DFT results

HISS run on Al₃Fe₂Ca (space group P4/mmm), using the CaRu₂Al₃ cell parameters finished: lowest ω_opt(Γ) (< 0 if imaginary) = 125.3 cm^-1
r²SCAN run on AlCu₂BS₄ (space group I4̄) finished: modulus of rigidity (G) = 49.9 GPa, Young's modulus (Y) = 129 GPa, ν = 0.29, calculated density = 3.77 g/cm³, B = 103 GPa, universal anisotropy index A^U = 0.59